NpNi4Hg in F-43m by r2SCAN → CIE L* 80, a* (CIELAB colour) 1, b* coordinate in CIELAB colour space 2, chroma (C*ab) 2
LaGaSb2 in P6/mmm by r2SCAN+rVV10 → CIE L* 77, a* (CIELAB colour) -2, b* coordinate in CIELAB colour space 7, chroma (C*ab) 7
CsLiAuSb in R3m by r2SCAN+rVV10 → CIE L* 66, a* (CIELAB colour) -1, b* coordinate in CIELAB colour space -4, chroma (C*ab) 4
ScTi5Fe6 in Immm by r2SCAN → CIE L* 81, a* (CIELAB colour) 1, b* coordinate in CIELAB colour space 0.00, chroma (C*ab) 1
Y4Rh2Zn5 in P2/m by r2SCAN → CIE L* 82, a* (CIELAB colour) 0.00, b* coordinate in CIELAB colour space 7, chroma (C*ab) 7
LaMgIn4O8 in R3m by r2SCAN → CIE L* 27, a* (CIELAB colour) -1, b* coordinate in CIELAB colour space -8, chroma (C*ab) 8
Sr2PdPt4Ge3 in P-4m2 by r2SCAN → CIE L* 78, a* (CIELAB colour) -2, b* coordinate in CIELAB colour space 9, chroma (C*ab) 10
LaRh6Si4 in P-6m2 by r2SCAN → CIE L* 78, a* (CIELAB colour) 1, b* coordinate in CIELAB colour space 4, chroma (C*ab) 4
ordered Ta2Se0.5S0.5 in P4mm by r2SCAN+rVV10 → CIE L* 75, a* (CIELAB colour) 5, b* coordinate in CIELAB colour space 5, chroma (C*ab) 7
Ra2AgO3 in Immm by r2SCAN → CIE L* 47, a* (CIELAB colour) 2, b* coordinate in CIELAB colour space 3, chroma (C*ab) 4
HfPd2Zn in I4/mmm by r2SCAN → CIE L* 77, a* (CIELAB colour) 0.00, b* coordinate in CIELAB colour space 2, chroma (C*ab) 2
Ni5Zn2Ge in I4/mmm by r2SCAN → CIE L* 81, a* (CIELAB colour) 1, b* coordinate in CIELAB colour space 9, chroma (C*ab) 10